First-principles data

La6NiAu2N (#14) / r2SCAN / average Bader volume of La 26.6 Å³ / average Bader volume of Ni 25.6 Å³ / average Bader volume of Au 37.6 Å³ / average Bader volume of N 15.8 Å³
Lu2Mo4O15 (#14) / r2SCAN / average Bader volume of Lu 11.9 Å³ / average Bader volume of Mo 10.7 Å³ / average Bader volume of O 16.7 Å³
NbOF3 (P42/mnm) / r²SCAN+rVV10 / average Bader volume of Nb 9.0 Å³ / average Bader volume of O 14.1 Å³ / average Bader volume of F 14.2 Å³
Sc3Zr3MnBi2 (#189) / r2SCAN / average Bader volume of Sc 13.9 Å³ / average Bader volume of Zr 21.1 Å³ / average Bader volume of Mn 28.5 Å³ / average Bader volume of Bi 38.8 Å³
MnIr3 (#59) / r2SCAN / average Bader volume of Mn 9.0 Å³ / average Bader volume of Ir 15.6 Å³
C10H12O8 (#2) / r²SCAN+rVV10 / average Bader volume of C 7.4 Å³ / average Bader volume of H 6.3 Å³ / average Bader volume of O 15.6 Å³
Fe2TiGa (#123) / r2SCAN / average Bader volume of Fe 13.9 Å³ / average Bader volume of Ti 9.8 Å³ / average Bader volume of Ga 14.6 Å³
CoNi3Si8 (Pm-3m) / r2SCAN / average Bader volume of Co 13.1 Å³ / average Bader volume of Ni 13.4 Å³ / average Bader volume of Si 12.5 Å³
Ta2NiIr (#139) / r2SCAN / average Bader volume of Ta 13.5 Å³ / average Bader volume of Ni 12.8 Å³ / average Bader volume of Ir 20.1 Å³
Tl2PdBr2Cl2 (#65) / r²SCAN+rVV10 / average Bader volume of Tl 30.2 Å³ / average Bader volume of Pd 21.9 Å³ / average Bader volume of Br 34.4 Å³ / average Bader volume of Cl 28.0 Å³
NbMo5 (#12) / r2SCAN / average Bader volume of Nb 14.2 Å³ / average Bader volume of Mo 16.3 Å³
Na2Fe(PO4)F (#60) / r²SCAN+U / average Bader volume of Na 8.2 Å³ / average Bader volume of Fe 10.0 Å³ / average Bader volume of P 2.8 Å³ / average Bader volume of O 16.1 Å³ / average Bader volume of F 12.1 Å³
AgInF5 (#71) / r2SCAN / average Bader volume of Ag 16.5 Å³ / average Bader volume of In 10.9 Å³ / average Bader volume of F 16.3 Å³
Mg5Au4Bi (#123) / r2SCAN / average Bader volume of Mg 6.2 Å³ / average Bader volume of Au 30.9 Å³ / average Bader volume of Bi 38.9 Å³
NaSrRhH6 (#216) / r2SCAN / average Bader volume of Na 9.4 Å³ / average Bader volume of Sr 18.3 Å³ / average Bader volume of Rh 17.6 Å³ / average Bader volume of H 9.6 Å³
Zr5Rh3 (P63/mcm) / r2SCAN / average Bader volume of Zr 15.8 Å³ / average Bader volume of Rh 24.9 Å³
La2TiO5 (#62) / r2SCAN / average Bader volume of La 18.7 Å³ / average Bader volume of Ti 7.9 Å³ / average Bader volume of O 15.7 Å³
Tl3Cd2SnF9 (#164) / r2SCAN / average Bader volume of Tl 30.0 Å³ / average Bader volume of Cd 13.8 Å³ / average Bader volume of Sn 18.6 Å³ / average Bader volume of F 15.3 Å³
Ca2BiF (P4/nmm) / r2SCAN / average Bader volume of Ca 14.5 Å³ / average Bader volume of Bi 54.5 Å³ / average Bader volume of F 13.4 Å³
Ca4Ag3Bi8 (#115) / r²SCAN+rVV10 / average Bader volume of Ca 14.9 Å³ / average Bader volume of Ag 23.4 Å³ / average Bader volume of Bi 36.1 Å³
LaY2Si4 (Immm) / r2SCAN / average Bader volume of La 22.1 Å³ / average Bader volume of Y 16.9 Å³ / average Bader volume of Si 23.8 Å³
Ba2AgZrSe5 (#36) / r²SCAN+rVV10 / average Bader volume of Ag 21.8 Å³ / average Bader volume of Ba 26.3 Å³ / average Bader volume of Zr 14.0 Å³ / average Bader volume of Se 32.4 Å³
Zn5In (#65) / r2SCAN / average Bader volume of Zn 15.5 Å³ / average Bader volume of In 20.2 Å³
Ca3Cu4Ge4 (#71) / r2SCAN / average Bader volume of Ca 13.1 Å³ / average Bader volume of Cu 16.0 Å³ / average Bader volume of Ge 23.8 Å³
Ba2Sr6Ni (#225) / r2SCAN / average Bader volume of Ba 53.2 Å³ / average Bader volume of Sr 50.4 Å³ / average Bader volume of Ni 58.4 Å³
Sr5PdAg2 (Pbam) / r2SCAN / average Bader volume of Sr 25.1 Å³ / average Bader volume of Pd 51.9 Å³ / average Bader volume of Ag 52.6 Å³
MgPd5Ga (#123) / r2SCAN / average Bader volume of Mg 5.5 Å³ / average Bader volume of Pd 18.8 Å³ / average Bader volume of Ga 11.2 Å³
BaSrAuSi3 (#69) / r2SCAN / average Bader volume of Ba 26.4 Å³ / average Bader volume of Sr 20.1 Å³ / average Bader volume of Au 29.8 Å³ / average Bader volume of Si 24.5 Å³
La2Ir3CuGe4 (#115) / r2SCAN / average Bader volume of La 20.6 Å³ / average Bader volume of Ir 22.9 Å³ / average Bader volume of Cu 14.4 Å³ / average Bader volume of Ge 15.8 Å³
FrZnSbTe3 (Cmcm) / r²SCAN+rVV10 / average Bader volume of Fr 43.5 Å³ / average Bader volume of Zn 16.6 Å³ / average Bader volume of Sb 24.4 Å³ / average Bader volume of Te 43.9 Å³
MgPtZn2 (#139) / r2SCAN / average Bader volume of Mg 5.2 Å³ / average Bader volume of Pt 24.6 Å³ / average Bader volume of Zn 14.4 Å³
FeRhSe4 (#14) / r2SCAN / average Bader volume of Fe 11.3 Å³ / average Bader volume of Rh 15.7 Å³ / average Bader volume of Se 20.9 Å³